DFT results

Crystal & Space group & Theory & Result \\
\hline
zinc-blende BP & - & DFT-PBE & unit-cell volume 94.27 Å³; number of formula units Z 4 \\
SnGe$_4$S$_5$ & R3m & revPBE & cell volume (hexagonal axes) 686.2 Å³; number of atoms in the cell 30 \\